compound; space group; theory; result
cubic Cs2NaAlCl6; Fm-3m, cubic; r2SCAN+rVV10; highest NQR line (Cl) 11.2 MHz
Ba2ZnFeO6; Fm-3m; r2SCAN+U; highest NQR line (O) 2.12 MHz